Computed values

r2SCAN+rVV10 predicts that P4/mmm TaRu(110) on Fm-3m Co(111) has an interfacial work of separation of 4.91 J/m², a shortest interatomic distance across the interface of 2.44 Å and a Φ(TaRu) − Φ(Co) of -0.45 eV.
r2SCAN+rVV10 predicts that MnAl(201)/Na2Se(110) (remark: this method failed a lab check: work of separation) has an interfacial work of separation of 0.726 J/m².
r2SCAN+rVV10 gives Pnma LaRhO3(100) on R3c BiFeO3(11-20) an interfacial work of separation of 3.07 J/m², a shortest interatomic distance across the interface of 1.94 Å and an interface dipole Δ of -0.27 eV.
r2SCAN+rVV10 gives Ta4N5(100)/Ag2GeS3(100) (remark: this method failed a lab check: work of separation) an interfacial work of separation of 1.82 J/m².
r2SCAN+rVV10 gives ScAl3(111)/monoclinic HfZrO4(102) [ferroelectric hafnia (210)] (remark: this method failed a lab check: work of separation) an interfacial work of separation of 1.35 J/m².
r2SCAN+rVV10 predicts that P6/mmm TaB2(10-11) on Im-3m Nb(110) has an interfacial work of separation of 4.16 J/m², a shortest interatomic distance across the interface of 2.21 Å and a Φ(TaB2) − Φ(Nb) of -0.20 eV.
r2SCAN+rVV10 predicts that Al(100)/LaMg(100) has an interfacial work of separation of 2.20 J/m², a shortest interatomic distance across the interface of 3.26 Å and a Φ(Al) − Φ(LaMg) of 1.74 eV.
r2SCAN+rVV10 gives Ta2C(10-10)/PbPo(100) (remark: this method failed a lab check: work of separation) an interfacial work of separation of 2.33 J/m².